First-principles data

Task: estimate the r²SCAN result for Y$_3$CoAl$_3$Sn$_2$ (P$\bar{6}$2m, hexagonal).
Answer: cell volume (Z = 1) 192.1 Å³

Task: estimate the r²SCAN result for SrCa$_2$Zn (P4mm, tetragonal).
Answer: cell volume 144.2 Å³, number of formula units Z 1 and volume per atom 36.05 Å³

Task: estimate the r²SCAN result for TiTaVO$_6$ (P4$_2$nm, tetragonal).
Answer: cell volume (18 atoms) 194.9 Å³

Task: estimate the rev-vdW-DF2 result for SeS$_3$ (P1, triclinic).
Answer: cell volume (4 atoms) 100.7 Å³